DFT results

La2RuIn (Cmcm) by DFT-r2SCAN => mean net atomic charge of La from Bader analysis 1.17 e, mean net atomic charge of Ru from Bader analysis -1.62 e, mean net atomic charge of In from Bader analysis -0.72 e